Computed values

crystal	symmetry	measured	functional	result
ferroelectric RDP (rubidium dihydrogen phosphate)	-	RbH2PO4 (tetragonal, I-42d): density = 2.8 g/cm³ (single crystal, 298 K)	r2SCAN+rVV10	density 2.94 g/cm³; energy above competing phases -16 meV/atom; cohesive energy 4.55 eV/atom
potassium hexachloroniobate(V)	P-4n2, no. 118	-	r2SCAN+rVV10	density 2.50 g/cm³; cohesive energy 3.73 eV/atom
cubic perovskite RbYbF3	-	-	r2SCAN	density 5.59 g/cm³; cohesive energy 4.65 eV/atom
LuPtGe	Pnma	-	r2SCAN	density 13.24 g/cm³; energy above competing phases -84 meV/atom; cohesive energy 5.81 eV/atom; states at Fermi level 0.34 per eV per atom
LaRhPb2	Cmcm, no. 63	-	r2SCAN	density 10.78 g/cm³; energy above competing phases 0 meV/atom; cohesive energy 4.37 eV/atom; states at Fermi level 0.40 per eV per atom
ZrSeS	P2/m, no. 10	-	r2SCAN+rVV10	density 3.47 g/cm³; energy above competing phases 69 meV/atom; cohesive energy 5.53 eV/atom
WPtGe2	Fm-3m, no. 225	-	PBEsol	density 14.60 g/cm³; mean distance to the nearest neighbour 2.685 Å; lattice constant a 6.201 Å; mean distance from the Pt site to its 8 nearest neighbours 2.685 Å
Li5Rh2AlSi2	R3m, no. 160	-	r2SCAN	density 4.07 g/cm³; cohesive energy 3.69 eV/atom; states at Fermi level 0.27 per eV per atom
WNi2P3	P-6m2	-	r2SCAN	density 8.35 g/cm³; energy above competing phases 36 meV/atom; cohesive energy 5.04 eV/atom; states at Fermi level 0.31 per eV per atom
RaMnO2	Cmce	-	r2SCAN+U	density 7.37 g/cm³; energy above competing phases 26 meV/atom
AgMnF6	P2/c	-	r2SCAN+U	density 4.39 g/cm³; energy above competing phases 39 meV/atom
rubidium perchlorate	P4/nbm, no. 125	RbClO4 (Pnma): density = 3.01 g/cm³	r2SCAN	density 2.98 g/cm³; energy above competing phases 76 meV/atom; cohesive energy 2.89 eV/atom
hcp Hf	P63/mmc	density = 13.31 g/cm³ (α, hexagonal, 293 K), a = 3.19 Å (hexagonal)	PBEsol	density 13.76 g/cm³; mean distance to the nearest neighbour 3.091 Å; lattice constant a 3.157 Å; lattice constant c 4.991 Å; mean distance from the Hf site to its 12 nearest neighbours 3.124 Å
Cs2RbMoO3F3	R3m, no. 160	-	r2SCAN	density 4.58 g/cm³; energy above competing phases -25 meV/atom; cohesive energy 4.58 eV/atom
cerium oxyfluoride	P4/nmm, no. 129	-	r2SCAN	density 6.25 g/cm³; energy above competing phases 28 meV/atom; cohesive energy 6.61 eV/atom
Pt2CuIn	P4/mmm, no. 123	-	r2SCAN	density 15.38 g/cm³; energy above competing phases 81 meV/atom; cohesive energy 4.77 eV/atom; states at Fermi level 0.25 per eV per atom
titanium difluoride	Fm-3m, no. 225	TiF2 (phase not stated): density = 3.79 g/cm³ (powder, 298 K)	r2SCAN+U	density 4.15 g/cm³; energy above competing phases -98 meV/atom
LiMnAs	P4/nmm, no. 129	density = 4.02 g/cm³ (LiMnP type, measured density)	r2SCAN	density 4.35 g/cm³; cohesive energy 3.27 eV/atom
AgMgPtO4	Imma, no. 74	-	r2SCAN	density 7.56 g/cm³; energy above competing phases 131 meV/atom; cohesive energy 4.16 eV/atom
VRe2	I4/mmm, no. 139	-	PBE	density 16.35 g/cm³; energy above competing phases 59 meV/atom; cohesive energy 7.20 eV/atom; states at Fermi level 0.75 per eV per atom
Co2Ga2Se2S3	C2, no. 5	-	r2SCAN	density 4.43 g/cm³; energy above competing phases 20 meV/atom; cohesive energy 3.85 eV/atom
CrNbF6	R-3, no. 148	-	r2SCAN+rVV10	density 4.25 g/cm³; energy above competing phases 61 meV/atom; cohesive energy 5.05 eV/atom
RbAg2SbTe3	Cm	-	r2SCAN+rVV10	density 6.05 g/cm³; cohesive energy 2.84 eV/atom
NaTiO2	Pmmn	-	r2SCAN	density 4.05 g/cm³; cohesive energy 5.52 eV/atom; states at Fermi level 0.167 per eV per atom